{"formula": "Sr2Zn3", "sg": "Cmcm", "xc": "DFT (r2SCAN)", "ΔE_f [eV atom⁻¹]": -0.23}
{"formula": "Co3Ni4", "sg": "R3", "xc": "PBEsol+DMFT", "largest long-lived d-shell local moment in the paramagnetic state [Bohr magnetons]": 0.985, "maximum instantaneous local moment of a d shell [Bohr magnetons]": 1.664, "quasiparticle mass enhancement": 2.385}
{"formula": "PdPt9Ga2", "sg": "P4/mmm", "xc": "DFT (r2SCAN)", "bulk resistivity times mean free path along the axis where the product is largest [×10⁻¹⁶ Ω m²]": 12.6}
{"formula": "KSn3Cl7", "sg": "C2/m", "xc": "r2SCAN+rVV10", "effective mass of electrons at an angle of 14° to the normal of the (100) plane [m0]": 0.36, "effective electron mass in the b direction [m0]": 0.53, "effective mass of electrons at an angle of 14° to the crystallographic c axis [m0]": 1.7}